When Ag2 Au2 In1 Sb1 (P-4m2, No. 115) is calculated with PET-OMAD-S (machine-learned potential), the lowest optical phonon frequency at Γ (imaginary shown as negative) is 41.70 cm^-1.
We ran GGA-PBEsol on C4 Ge1 Mo1 W2 (P3m1, No. 156) (at the lattice parameters of W2MoSiC4) and found that its lowest optical phonon frequency at Γ (imaginary shown as negative) is 31.08 cm^-1.
When Ga1 Mg1 Zr2 (P4/mmm, No. 123) is calculated with HSE06 hybrid DFT, the lowest optical phonon frequency at Γ (imaginary shown as negative) is 149.0 cm^-1.
When Cd2 Hg2 Mg1 Te5 (R3m, No. 160) (biaxial ε∥ = +1%, (0001) plane) is calculated with r2SCAN meta-GGA, the lowest optical phonon frequency at Γ (imaginary shown as negative) is 16.76 cm^-1.
When Ca1 Pt2 Sn1 Ti1 (I-4m2, No. 119) is calculated with r2SCAN meta-GGA, the lowest optical phonon frequency at Γ (imaginary shown as negative) is 75.67 cm^-1.
We ran optB86b-vdW on Li2TiO3 (Cmmm) and found that its lowest optical phonon frequency at Γ (imaginary shown as negative) is -126.2 cm^-1.
When Hf1 Pt4 Sc1 Si2 (Amm2, No. 38) is calculated with GGA-PBEsol, the lowest optical phonon frequency at Γ (imaginary shown as negative) is 69.41 cm^-1.
We ran SevenNet-0 (machine-learned potential) on Ba1 O6 Ti2 Zr1 (P4/mmm, No. 123) and found that its lowest optical phonon frequency at Γ (imaginary shown as negative) is -185.5 cm^-1.
When Co2ZnSn (Fm-3m) (+2.4% biaxial strain in the (110) plane) is calculated with PET-OMat-S (machine-learned potential), the lowest optical phonon frequency at Γ (imaginary shown as negative) is 144.9 cm^-1.
When ordered Mg0.5Zn0.5Se (R-3m, No. 166) is calculated with HSE06 hybrid DFT, the lowest optical phonon frequency at Γ (imaginary shown as negative) is 57.72 cm^-1.
We ran PET-MAD-S 1.6 (machine-learned potential) on Sc3In2GaN6 (P3m1) and found that its lowest optical phonon frequency at Γ (imaginary shown as negative) is 58.37 cm^-1, its lattice thermal conductivity at 300 K, averaged over x, y and z is 29.05 W/mK, its κph(300 K) perpendicular to the c axis is 36.16 W/mK, its lattice thermal conductivity κL along c at 300 K is 14.84 W/mK and its average lattice thermal conductivity of the isotopically pure crystal at 300 K is 29.23 W/mK.
We ran GGA-PBEsol on ordered Ba0.8Sr0.2Te (R-3m, No. 166) (uniaxial [0001] strain of +3.6%) and found that its lowest optical phonon frequency at Γ (imaginary shown as negative) is 34.21 cm^-1.
We ran rev-vdW-DF2 on Ba2 S3 Sr1 (P-3m1, No. 164) and found that its lowest optical phonon frequency at Γ (imaginary shown as negative) is 68.55 cm^-1.
We ran HSE03 on MnNi7 (Fm-3m) and found that its lowest optical phonon frequency at Γ (imaginary shown as negative) is 133.1 cm^-1.
When Pt1 Se6 Sn1 Ti1 (Cm, No. 8) is calculated with r2SCAN+D3(BJ), the lowest optical phonon frequency at Γ (imaginary shown as negative) is 38.98 cm^-1.
We ran r2SCAN meta-GGA on Fe3 Si2 W1 (P4/mmm, No. 123) (uniaxial ε_[100] = +1.5%, ε⊥ = 0) and found that its lowest optical phonon frequency at Γ (imaginary shown as negative) is 126.6 cm^-1.
When Hg7 Se6 Te1 (R3m, No. 160) is calculated with Stillinger-Weber (force field), the lowest optical phonon frequency at Γ (imaginary shown as negative) is 18.18 cm^-1.
We ran GGA-PBEsol on chalcopyrite CuBSe2 (I-42d) (-3% biaxial strain in the (100) plane) and found that its lowest optical phonon frequency at Γ (imaginary shown as negative) is 62.32 cm^-1.
When Ag1 Cd1 Cu1 S3 Se1 Sn1 (P1, No. 1) (biaxial ε∥ = +1.5%, (010) plane) is calculated with GGA-PBEsol, the lowest optical phonon frequency at Γ (imaginary shown as negative) is 45.85 cm^-1.
When ordered Ga0.75Al0.25N (I-42m, No. 121) (biaxial ε∥ = -1.2%, (001) plane) is calculated with GGA-PBEsol, the lowest optical phonon frequency at Γ (imaginary shown as negative) is 199.4 cm^-1, the lattice thermal conductivity at 300 K, averaged over x, y and z is 117.2 W/mK, the κph(300 K) perpendicular to the c axis is 117.3 W/mK, the lattice thermal conductivity κL along c at 300 K is 117.0 W/mK and the average lattice thermal conductivity of the isotopically pure crystal at 300 K is 128.3 W/mK.
We ran GFN1-xTB (tight binding) on As1 Ga2 In2 P3 (R3m, No. 160) and found that its lowest optical phonon frequency at Γ (imaginary shown as negative) is 23.67 cm^-1.
When Cu1 F6 Li1 Sr1 (P312, No. 149) (uniaxial [1-100] strain of +2.25%) is calculated with SevenNet-0 (machine-learned potential), the lowest optical phonon frequency at Γ (imaginary shown as negative) is 82.24 cm^-1.
We ran MACE-MPA-0 (machine-learned potential) on Ga2 Hf1 Mg1 (P4/mmm, No. 123) and found that its lowest optical phonon frequency at Γ (imaginary shown as negative) is 109.1 cm^-1.
When Sb2 Se5 Sn1 (P1, No. 1) (biaxial ε∥ = -1.6%, (001) plane) is calculated with rVV10, the lowest optical phonon frequency at Γ (imaginary shown as negative) is 34.53 cm^-1.
We ran PET-MAD-S 1.6 (machine-learned potential) on MoC (Cmcm) (on the lattice of MoB) and found that its lowest optical phonon frequency at Γ (imaginary shown as negative) is 67.39 cm^-1.
When Au2 Ca1 Sn2 Sr1 (P-3m1, No. 164) is calculated with GGA-PBEsol, the lowest optical phonon frequency at Γ (imaginary shown as negative) is 35.27 cm^-1, the ρab (phonon-limited, 300 K) is 22.95 micro-ohm cm, the phonon-limited resistivity along the c axis at 300 K is 33.87 micro-ohm cm, the λep is 0.315 and the mean free path of electrons at 300 K is 10.50 nm.
We ran GGA-PBEsol on Pd1 V1 (Pmma, No. 51) and found that its lowest optical phonon frequency at Γ (imaginary shown as negative) is 83.53 cm^-1.
When Ag5 Sc1 (P4/mmm, No. 123) is calculated with GGA-PBEsol, the lowest optical phonon frequency at Γ (imaginary shown as negative) is 81.63 cm^-1.
We ran GGA-PBEsol on hexagonal WC (P-6m2, No. 187) (biaxial ε∥ = -3%, (11-20) plane) and found that its lowest optical phonon frequency at Γ (imaginary shown as negative) is 662.3 cm^-1.
We ran PET-MAD-S 1.6 (machine-learned potential) on Pb2 Y1 (Cmcm, No. 63) (biaxial ε∥ = -1.5%, (100) plane) and found that its lowest optical phonon frequency at Γ (imaginary shown as negative) is 28.35 cm^-1.
We ran HSEsol on Na3MnH6 (R-3) (-2.4% biaxial strain in the (11-20) plane) and found that its lowest optical phonon frequency at Γ (imaginary shown as negative) is 92.69 cm^-1.
When Cd7 Mg1 S1 Se7 (P3m1, No. 156) is calculated with GGA-PBEsol, the lowest optical phonon frequency at Γ (imaginary shown as negative) is 17.17 cm^-1.